Computed values

| crystal | symmetry | case | functional | remark | lattice thermal conductivity along the a axis within a single 100 nm grain [W m⁻¹ K⁻¹] | κL along b in a single 100 nm grain [W m⁻¹ K⁻¹] | c-axis κph within one 100 nm crystallite [W m⁻¹ K⁻¹] |
|---|---|---|---|---|---|---|---|
| TiRb2P2 | Ibam, no. 72 | T/K = 600 | r²SCAN+rVV10 | - | 0.51 | 0.40 | 2.0 |
| ZrY2O5 | Pnma, no. 62 | T/K = 300 | r2SCAN | - | 3.9 | 5.5 | 4.7 |
| CuTiF6 | P-1 | at 300 K | r2SCAN | - | 2.7 | 2.1 | 3.4 |
| SnCrAgSe4 | Imma, no. 74 | T/K = 300 | r2SCAN | - | 1.6 | 1.9 | 1.5 |
| K2AgP | Cmcm | at 300 K | r²SCAN+rVV10 | - | 1.5 | 1.3 | 2.0 |
| IrSc6O12 | R-3, no. 148 | T/K = 600 | r2SCAN | - | 2.9 | 2.9 | 3.1 |
| X2-LSO | - | T/K = 300 | r2SCAN | - | 2.4 | 2.6 | 2.3 |
| Na2PdCl4 (sodium tetrachloropalladate) | P4/ncc, no. 130 | T/K = 300 | r2SCAN | - | 0.92 | 0.92 | 0.65 |
| AgZnTe2 | I-42d | at 300 K | r²SCAN+rVV10 | metallic, and in good metals electrons carry most of the heat; the lattice part leaves out scattering by electrons, so may be too high | 1.3 | 1.3 | 1.5 |
| GdB3O6 | C2/c | at 300 K | r2SCAN | - | 4.6 | 1.9 | 2.2 |
| GaPdZnO4 | C2/m, no. 12 | T/K = 300 | r2SCAN | - | 5.9 | 4.8 | 5.3 |
| SnInAgTe4 | I-4, no. 82 | T/K = 600 | r²SCAN+rVV10 | - | 0.73 | 0.73 | 0.66 |
| ReCr2O6 | P42/mnm, no. 136 | T/K = 600 | r²SCAN+U | - | 8.8 | 8.8 | 9.8 |
| TiIn2MgO6 | R3, no. 146 | T/K = 300 | r2SCAN | - | 4.6 | 4.6 | 4.4 |
| InCd2AgSe4 | I-42m, no. 121 | T/K = 300 | r²SCAN+rVV10 | - | 0.97 | 0.97 | 1.0 |
| ordered Ga0.2Al0.8Sb | Imm2, no. 44 | T/K = 600 | r²SCAN+rVV10 | - | 7.0 | 4.5 | 5.6 |
| FeOF (iron oxyfluoride) | P42/m, no. 84 | T/K = 300 | r²SCAN+U | - | 4.6 | 4.6 | 9.1 |
| RhInMgO4 | P4122, no. 91 | T/K = 300 | r2SCAN | - | 8.8 | 8.8 | 10 |
| wadsleyite-type zinc silicate | - | T/K = 600 | r2SCAN | - | 2.9 | 2.6 | 1.9 |
| RuIrF6 | R-3 | at 600 K | r2SCAN | - | 5.7 | 5.7 | 7.8 |
| PdNa2O3 | C2/m, no. 12 | T/K = 300 | r2SCAN | - | 10 | 9.3 | 5.1 |
| NbO2F (niobium dioxyfluoride) | Cc, no. 9 | T/K = 300 | r2SCAN | - | 2.9 | 2.9 | 3.6 |
| CaAl2Sb2O7 | R32 | at 600 K | r2SCAN | - | 2.2 | 2.2 | 1.9 |
| WTe2 | P-6m2 | at 600 K | r²SCAN+rVV10 | - | 7.8 | 7.8 | 0.24 |
| LaMg2NbN4 | Pmn21 | at 600 K | r2SCAN | - | 3.8 | 1.9 | 2.8 |
| Cu2Ag2O3 | I41/amd, no. 141 | T/K = 300 | r2SCAN | - | 5.0 | 5.0 | 3.5 |
| MnZrAs2O8 | I-4m2, no. 119 | T/K = 300 | r²SCAN+U | - | 4.7 | 4.7 | 5.8 |